When the (001) surface of La4Pd3Si in No. 25 (outermost layer La, subsurface Pd, Pd, La and La and, on the other side, outermost layer La, subsurface Pd) is calculated with DFT-r2SCAN, the mean surface energy is 0.69 J/m² and the mean tensile surface stress averaged over directions is 1.3 N/m.
We ran r2SCAN+rVV10 on BaF2(110) grown on rhombohedral LaAlO3(11-20) and found that its work of separation is 0.891 J/m², its shortest distance across is 1.89 Å and its interface dipole is -2.61 eV.
We ran r2SCAN+U on Li2O9S2V in No. 108 and found that its isochoric specific heat at 298 K is 0.822 J/(g K).
When Ag3AlGa2S6 in P31c (+2.4% uniaxial strain along [11-20], other dimensions held) is calculated with DFT-r2SCAN, the hole mass (harmonic mean over directions) is 0.676 m_e, the energy relative to the unstrained cell is 3.211 meV/atom and the uniaxial stress, positive in tension is 2.142 GPa.
When Cu2GdO2S2Y in No. 99 is calculated with DFT-r2SCAN, the mean Bader charge (Gd) is 2.07 e, the mean Bader charge (Y) is 2.17 e, the mean Bader charge (Cu) is 0.42 e, the mean Bader charge (O) is -1.38 e and the mean Bader charge (S) is -1.17 e.
We ran DFT-r2SCAN on Sc2HfZnN in P4/mmm (remark: metallic, and in good metals electrons carry most of the heat) and found that its electronic thermal conductivity by Wiedemann Franz at 300 K (PBEsol) is 30 W/(m K), its bulk over shear modulus is 1.30, its longitudinal sound speed is 6.18 km/s, its transverse sound speed is 3.81 km/s, its mean sound speed is 4.20 km/s, its Debye temperature is 490 K and its minimum lattice thermal conductivity is 1.2 W/(m K).
We ran DFT-HSE06 on F2K3Np2O5 in No. 139 and found that its calculated band gap is 2.62 eV.
When Sn at the In position (next to 3 As and 1 P) in As4Ga3In4P3 in No. 8 (1 out of 12) is calculated with DFT (LDA) (remark: doubtful: it includes the strain energy of another functional's geometry), the substitution energy is 0.61 eV.
When As2Ge2Sr in No. 105 is calculated with r2SCAN+rVV10, the volume is 25.0 Å³/atom.
When the VSe2–1L-WSe2 interface is calculated with r2SCAN+rVV10, the unrelaxed work of separation is 0.354 J/m², the spacing is 3.252 Å, the work function of the contact is 5.223 eV and the change of vacuum level on adding the sheet is -0.241 eV.
We ran DFT-r2SCAN on AuBa2PtZn in No. 11 and found that its unscreened plasma energy of free electrons is 2.60 eV, its least unscreened plasma energy over polarisations is 1.89 eV, its lowest plasmon is 7.01 eV, its plasmonic quality −ε1/ε2 at 633 nm is 0.20, its sunlight absorbed by an opaque piece is 48 % and its daylight through a 10 nm film is 40 %.
We ran r2SCAN+rVV10 on NbSe4Zr in No. 12 and found that its nearest neighbours (Nb–Se) is 2.61 Å and its nearest neighbours (Zr–Se) is 2.67 Å.
When Cd3Hg2 in No. 12 is calculated with MACE-MPA-0 (machine-learned potential) (remark: doubtful: it relaxed to a cell whose proportions differ from the given one's by over 8%), the lowest optical phonon at the zone centre (negative if imaginary) is 39.79 cm⁻¹.
When a thin film exposing the (100) face of CuLi5O4 (ca. 10 Å thick, in the ordered crystal's own setting) is calculated with PBEsol+DMFT, the largest lasting moment of a d shell in the paramagnet is 0.024 μB and the largest instantaneous moment of a d shell is 0.808 μB.
We ran DFT-r2SCAN on the (21-1) surface of LuO3Y in No. 5 (outermost layer 3 O, subsurface 6 O, from the bulk band edges) and found that its surface electron affinity is 1.64 eV.
We ran MACE-MPA-0 (machine-learned potential) on the (11-20) surface of In3NiPd in No. 164 (film thickness 8.9 Å) and found that its surface energy is 0.75 J/m2.
We ran DFT-r2SCAN on BiNiIO6 in P-31c and found that its electron effective mass is 0.91 m_e.
We ran r2SCAN with HSE06 band edges on a Hg vacancy in Ag4Ge2HgS7 in No. 9 (growth conditions giving the lowest defect formation energy) and found that its formation energy with Fermi level in mid gap is 0.81 eV.
When FeNiScZr in No. 99 is calculated with DFT-r2SCAN (remark: metallic, and in good metals electrons carry most of the heat), the bulk over shear modulus is 2.22, the longitudinal sound speed is 5.17 km/s, the transverse sound speed is 2.74 km/s, the mean sound speed is 3.07 km/s, the Debye temperature is 362 K and the minimum lattice thermal conductivity is 0.93 W/(m K).
We ran DFT-r2SCAN on the 119Sn Mössbauer spectrum of Au2PdSb2Sn2 in No. 12 and found that its isomer shift against CaSnO3 or SnO2 (Sn) is 2.38 mm/s, its quadrupole splitting (Sn) is -1.19 mm/s, its field gradient Vzz (Sn) is 14.3 ×10²¹ V/m² and its field gradient's asymmetry (Sn) is 0.12.
We ran HSE06 + SOC on B4Ir3Sc in No. 176 and found that its undoped carriers of each sign (300 K) is 3.3e+20 per cm³, its undoped carriers of each sign (600 K) is 3.9e+20 per cm³ and its undoped carriers of each sign (900 K) is 5e+20 per cm³.
When Cr2Ir5Mo in No. 42 is calculated with DFT-r2SCAN, the elastic constant (C44) is 113 GPa, the elastic constant (C55) is 177 GPa and the elastic constant (C66) is 156 GPa.
When AlBiGa in No. 2 is calculated with DFT-r2SCAN, the mean Bader basin volume (Ga) is 23.3 Å³, the mean Bader basin volume (Al) is 15.1 Å³ and the mean Bader basin volume (Bi) is 33.2 Å³.
We ran DFT-r2SCAN on Ag4Au4Ga in No. 139 and found that its states at the Fermi level per eV per atom of its element (Ag 4d) is 0.049, its states at the Fermi level per eV per atom of its element (Au 5d) is 0.075, its states at the Fermi level per eV per atom of its element (Ga 4s) is 0.12 and its states at the Fermi level per eV per atom of its element (Ga 4p) is 0.49.
When Zn at the In position in In2Mg2Se5 in No. 164 (growth conditions giving the lowest defect formation energy) is calculated with r2SCAN+rVV10 with HSE06 band edges, the formation energy with Fermi level at valence band top (charge +1) is 0.47 eV, the formation energy with Fermi level at valence band top (charge 0) is 0.52 eV and the formation energy with Fermi level at valence band top (charge -1) is 1.02 eV.
When D019 Ir3W is calculated with DFT-PBEsol, the resistivity at 300 K is 16.3 μΩ cm.
We ran r2SCAN+rVV10 on C4H7N9 in No. 14 and found that its distance to the next valence band is 0.00 eV.
We ran DFT-r2SCAN on B4Ca2Co2Rh3 in No. 69 and found that its elastic constant (C11) is 331 GPa, its elastic constant (C12) is 86.8 GPa, its elastic constant (C13) is 94.4 GPa, its elastic constant (C22) is 272 GPa, its elastic constant (C23) is 114 GPa and its elastic constant (C33) is 358 GPa.
When AgCl8Cu2Th in No. 2 is calculated with r2SCAN+rVV10, the sizes of spin moments (with spin-orbit coupling, Cu) is 0.33 μB.
We ran DFT-r2SCAN on Au2MnPd in No. 123 and found that its magnetisation is 0.79 T and its spin polarisation at Fermi level is 2 %.
We ran r2SCAN+U on CoMnO6Te in No. 102 (calculated at 600 K) and found that its lattice thermal conductivity within one 100 nm grain (a) is 7.0 W/(m K), its lattice thermal conductivity within one 100 nm grain (b) is 7.0 W/(m K) and its lattice thermal conductivity within one 100 nm grain (c) is 7.3 W/(m K).
When the (100) surface of AuPSr in No. 119 (film thickness 4.3 Å) is calculated with DFT-HSE06, the work function is 2.62 eV.